DFT results

[r²SCAN+SOC] hexagonal Ti₂TaZn₆ intermetallic in #191, neutral Ti-site vacancy (VTi), 27-atom host supercell: D(E) averaged from about 0.4 eV below to about 0.4 eV above EF = 0.602 states/eV per atom
[HSE06] monoclinic YRh₂Pt intermetallic in #12, neutral Y-site vacancy (VY) (16-fold site), 36-atom host supercell: D(E) averaged from about 0.4 eV below to about 0.4 eV above EF = 0.523 states/eV per atom
[vdW-DF-cx] A15 Mo₃Al in #223: D(E) averaged from about 0.4 eV below to about 0.4 eV above EF = 0.432 states/eV per atom